Computed values

* ZnTa2O6 [Pbcn], holes: HSE06+SOC Seebeck coefficient (1e+18 cm⁻³ doping, 600 K) 790 μV/K, Seebeck coefficient (1e+19 cm⁻³ doping, 600 K) 592 μV/K, Seebeck coefficient (1e+20 cm⁻³ doping, 600 K) 394 μV/K, Seebeck coefficient (1e+21 cm⁻³ doping, 600 K) 203 μV/K
* CaLuSe2 [#166]: SevenNet-l3i5 (machine-learned potential) polycrystalline shear modulus in the Voigt-Reuss-Hill approximation 27.88 GPa, VRH Young's modulus 72.46 GPa, C11 96.01 GPa, C12 35.56 GPa, C13 48.84 GPa, C33 83.94 GPa
* ordered Hg0.5Cd0.5Se [#156], electrons as charge carriers: HSE06+SOC Seebeck coefficient (1e+18 cm⁻³ doping, 900 K) -237 μV/K, Seebeck coefficient (1e+19 cm⁻³ doping, 900 K) -127 μV/K
* Ba2SnGe2 [#65]: r2SCAN meta-GGA unscreened Drude plasma energy 3.58 eV, lowest principal unscreened plasma frequency 3.10 eV, energy of the lowest plasmon mode 11.23 eV, opaque-surface solar absorptance α_sol 52 %, daylight transmission at 10 nm thickness 37 %, hyperbolic window width 0.00 eV
* magnesium orthovanadate (Mg3V2O8) [#166], missing magnesium atom: HSE06 hybrid DFT trap level E_t − E_v (0/2-) 1.40 eV, trap depth E_c − E_t (0/2-) 3.58 eV
* La4AsTe2S [#10]: r2SCAN+rVV10 cell volume per atom 30.4 Å³/atom
* C20H26FNO2 [#1]: r2SCAN+rVV10 electron effective mass at 3° from [101] 4.1 m_0, effective electron mass at 4° to the b* axis 36 m_0
* Rb2(O2)2Cl [#136]: r2SCAN+rVV10 magnetic moment on the oxygen atom 0.45 μ_B
* Pb3Zr2TiO9 [Cm]: HSE06 hybrid DFT high-frequency dielectric constant 5.29, optical refractive index 2.30, double refraction 0.093, sub-gap reflectivity R 0.155, electronic dipole polarizability 29.8 Å³ per formula unit
* MnPd6Ge [#123]: r2SCAN meta-GGA average partial charge on manganese by Bader partitioning 0.97 e, average partial charge on palladium by Bader partitioning -0.24 e, average partial charge on germanium by Bader partitioning 0.49 e
* HfZr3O8 [P1], Cl on O's site, site 1a at 0.34 0.36 0.4: r2SCAN with HSE06 band edges ZPL energy for hole capture by the 0 charge state 4.76 eV, Franck–Condon relaxation energy on hole trapping by the 0 charge state 0.68 eV, average phonon energy for hole capture in charge state 0 69 meV, Huang–Rhys factor (lower bound) for hole capture in the 0 charge state 9.8, classical nonradiative hole-trapping barrier (defect charge 0 before capture) 6.13 eV, E_em (radiative h⁺ capture, initial charge 0) 4.08 eV
* La2Pu2O7 [#227]: r2SCAN meta-GGA distance to the convex hull 19 meV/atom, cohesive energy (E_coh) 6.72 eV atom⁻¹, mass density 8.44 g/cm^3, formation enthalpy with spin-orbit coupling -3.637 eV atom⁻¹